[r2SCAN+rVV10] Fm-3m Cu(111) on Fm-3m CeO2(111) (remark: this method failed a lab check: work of separation): ideal work of separation (W_sep) = 1.26 J/m²
[r2SCAN+rVV10 with HSE06 band edges] GeS7Sb4 [P21/m, #11], S-on-Sb antisite defect, site 2e at 0.84 0.25 0.03: ZPL (e⁻ capture at q = +1) = 0.97 eV, classical CC-diagram barrier to nonradiative electron trapping by a defect of charge +1 = 0.01 eV
[DFT (r2SCAN)] AlLu3O6 [Cmc21, #36], at 600 K: frequency at 50% cumulative lattice thermal conductivity = 56 1/cm, frequency at 90% cumulative lattice thermal conductivity = 259 1/cm
[r2SCAN with HSE06 band edges] ordered BeTe0.75Se0.25 [P-4m2, #115], native Se interstitial, in the growth that favours it most (remark: further charges may be stable): ΔHf (EF = E_VBM + Eg/2) = 2.95 eV
[DFT (r2SCAN)] AuCu3Sr2 [Fmmm, #69]: Drude plasma energy ħΩ_p = 4.56 eV, Fermi velocity vF (rms) = 7.31 ×10⁵ m/s, ρλ = 18.1 ×10⁻¹⁶ Ω m², plasma frequency along the direction where it is lowest = 3.98 eV, max. plasma freq. = 4.89 eV, ρ0λ along the best axis = 15.7 ×10⁻¹⁶ Ω m²
[r2SCAN+rVV10 shifted to the HSE06 gap] LiAgThSe3 [Cmcm]: calculated absorption onset relative to the band gap = 0.38 eV, photon energy at which the direct absorption coefficient reaches 10 μm⁻¹ = 3.22 eV, α_direct at λ = 589 nm = 0.00 per μm, η_max of an ideal 0.5 μm thick solar cell (direct transitions only) = 6.4 %
[r2SCAN+rVV10] AlBa2Pt2 [R-3m, #166]: total spin magnetization with SOC = 0.63 μB per formula unit
[hybrid DFT (HSE06)] amorphous SrTiO3, interstitial O, mean over sites (remark: this method failed its lab check; a learned potential made the glass): ε(+/0) − Ev = 1.35 eV, Ec − ε(+/0) = 3.46 eV, ε(0/-) − Ev = 2.51 eV, Ec − ε(0/-) = 2.30 eV, ε(-/2-) − Ev = 1.51 eV, Ec − ε(-/2-) = 3.29 eV